First-principles data

Calculations on NaCrSi2O6 in C2/c with r2SCAN+U yield a formation energy of -2.8 eV/atom.
With r²SCAN, we obtain for CaMnOSe in Cmc21 a rms displacement along one axis at 0 K (Ca) of 0.051 Å, a rms displacement along one axis at 0 K (Mn) of 0.050 Å, a rms displacement along one axis at 0 K (O) of 0.059 Å and a rms displacement along one axis at 0 K (Se) of 0.044 Å.
With r2SCAN's bands fitted to HSE06's (with spin-orbit coupling), we obtain for CsInSb4 in Pnma (temperature: 600, bands: hse06, carriers: electrons, doping: 19) a band gap of the bands used, in HSE06 with spin-orbit coupling of 0.60 eV.
Calculations on WMo3S4Te4 in P-6m2 with rev-vdW-DF2 yield a formation energy of -0.6 eV/atom.
With r²SCAN, we obtain for HfTiC2 in R-3m a bulk modulus of 250 GPa.
Calculations on hole transport in La2MoO6 in I41/acd with HSE06 with spin–orbit coupling yield a highest power factor over relaxation time (300 K) of 27 ×10¹⁰ W/(m K² s), a highest power factor over relaxation time (600 K) of 37 ×10¹⁰ W/(m K² s) and a highest power factor over relaxation time (900 K) of 37 ×10¹⁰ W/(m K² s).
With r2SCAN+rVV10, we obtain for Bi3SbS6(1 0 -1) in P21/m a surface energy of 0.3 J/m2.
With PBEsol, we obtain for LaRhAs in I41md (-2.25% biaxial strain in the (001) plane) a lowest optical phonon at the zone centre (negative if imaginary) of 72.35 cm⁻¹.
Calculations on Y3FeAg in P21/m with r²SCAN yield a states at the Fermi level per eV per atom of its element (Y 4d) of 0.71, a states at the Fermi level per eV per atom of its element (Fe 3d) of 0.46 and a states at the Fermi level per eV per atom of its element (Ag 4d) of 0.033.
Calculations on LiSr2InGe2 in Pnma with r²SCAN yield a reflectance (450 nm) of 56 %, a reflectance (550 nm) of 52 %, a reflectance (633 nm) of 52 % and a reflectance (650 nm) of 52 %.
With r²SCAN, we obtain for Hf4NiSi in I422 a resistivity times mean free path, ρλ (along c) of 13.44 10⁻¹⁶ Ω m².
With r²SCAN, we obtain for La2Al2Ge3 in C2/m a reflectance (450 nm) of 49 %, a reflectance (550 nm) of 46 %, a reflectance (633 nm) of 46 % and a reflectance (650 nm) of 46 %.
Calculations on Rb3Y2PaS6 in C2/m with r2SCAN+rVV10 yield a sizes of spin moments (with spin-orbit coupling, Pa) of 0.94 μB.
Calculations on a substitutional cobalt impurity at the yttrium site (Co_Y) in Sr6YAl(BO3)6 in R-3 (at the allowed chemical potentials that minimize its formation energy) with r2SCAN with HSE06 band edges (remark: further charges may be stable) yield a formation energy with Fermi level in mid gap of -0.35 eV.
With r²SCAN, we obtain for MnCo2Pt8 in C2/m an elastic constant (C46) of -9.9 GPa.
With r²SCAN, we obtain for Ba2SrPt2 in C2/m a states at the Fermi level per eV per atom of its element (Ba 5d) of 0.42, a states at the Fermi level per eV per atom of its element (Sr 4d) of 0.37 and a states at the Fermi level per eV per atom of its element (Pt 5d) of 0.084.
With r2SCAN+rVV10, we obtain for tetragonal Ba4As2O(001) covered by rhombohedral Sb(0001) (remark: this method failed a lab check: work of separation) a work of separation of 0.49 J/m².
Calculations on Zn2CrSbO6 in P21/m with r2SCAN+U yield a quadrupole coupling size (Sb) of 214 MHz and a highest NQR line (Sb) of 64.1 MHz.
Calculations on hydrogen in an interstitial position (H_i) in bismuth oxyselenide (Bi2O2Se) in C2/c with r2SCAN+rVV10 with HSE06 band edges yield a transition level above valence band (+1/0) of 1.61 eV and a transition level below conduction band (+1/0) of 0.00 eV.
With HSE06, we obtain for a substitutional strontium impurity at the silver site (Sr_Ag) in Ca2AgBiS4 in Fmm2 a transition level above valence band (+1/0) of 1.31 eV and a transition level below conduction band (+1/0) of 0.00 eV.
With r2SCAN+U+rVV10, we obtain for Ag2VCl5 in Imm2 an energy above hull of 98 meV/atom and a density of 3.88 g/cm³.
Calculations on Mg12Cd5Zn12GeSe30 in Cm with HSEsol yield a magnetic moment of 0.0 μB/atom.
With r2SCAN+rVV10, we obtain for 1L-MoSSe (Se side down)/As(01-12) a unrelaxed work of separation of 0.381 J/m², a spacing of 3.292 Å, a work function of the contact of 4.445 eV and a change of vacuum level on adding the sheet of 0.758 eV.
Calculations on P-4m2 Ga2AsP(100) [zincblende (110)] on Fd-3m Si(110) with r2SCAN+rVV10 yield a work of separation of 2.80 J/m², a shortest distance across of 2.28 Å and an interface dipole of -0.192 eV.
With r2SCAN with spin–orbit coupling, we obtain for holes in YAlTiO5 in Pbam (remark: The holes are so heavy that they may hop rather than move in bands, which the calculation assumes) a Seebeck coefficient at 300 K (doping 1e+18 per cm³) of 756 μV/K, a Seebeck coefficient at 300 K (doping 1e+19 per cm³) of 558 μV/K, a Seebeck coefficient at 300 K (doping 1e+20 per cm³) of 361 μV/K and a Seebeck coefficient at 300 K (doping 1e+21 per cm³) of 171 μV/K.
With r²SCAN, we obtain for lutetium tellurate (Lu2TeO6) in Aea2 (spin-restricted) a density of 8.40 g/cm³ and a cohesive energy of 5.76 eV/atom.
With r2SCAN+rVV10, we obtain for Chevrel-phase NdMo6S8 a spin polarisation of the current, negative for the minority spin of 0.00 %, a root-mean-square Fermi velocity of 2.03 10⁵ m/s, a lowest plasma frequency of any direction of 1.13 eV, a resistivity times mean free path of 46.5 10⁻¹⁶ Ω m², a resistivity times mean free path, along the best axis of 24.5 10⁻¹⁶ Ω m² and a resistivity times mean free path, along the worst axis of 84.4 10⁻¹⁶ Ω m².
With r2SCAN+DMFT at 600 K with a fixed double counting, we obtain for Lu2Co12P7 in P-6 a resistivity's change with a tenth of the assumed scattering rate of 44 % and a paramagnet's electronic thermal conductivity at 600 K by DMFT of 6.0 W/(m K).
With r2SCAN+rVV10, we obtain for Hg2UCl5 in I4/mmm a unscreened plasma energy of free electrons of 2.97 eV, a least unscreened plasma energy over polarisations of 0.18 eV, a lowest plasmon of 2.76 eV, a width of clear window above plasmon of 0.63 eV and a sunlight absorbed by an opaque piece of 64 %.
With OFR2, we obtain for AlB4N5 in Imm2 (pressure: 6 GPa) a volume of 7 Å³/atom.
With r2SCAN+rVV10, we obtain for C18H28N4O8 in P-1 an elastic constant (C11) of 21.9 GPa, an elastic constant (C12) of 11.9 GPa, an elastic constant (C13) of 10.5 GPa, an elastic constant (C22) of 17.2 GPa, an elastic constant (C23) of 7.1 GPa and an elastic constant (C33) of 20.1 GPa.
With HSE06, we obtain for Ir2Co3 in I4/mmm (remark: doubtful: the run may have ended in a false, metastable or unconverged electronic or spin state) a density of states within about 0.4 eV of the Fermi level of 0.601 states/eV per atom, a spin polarisation near the Fermi level of -22.34 % and a largest spin moment on one atom of 2.224 μB.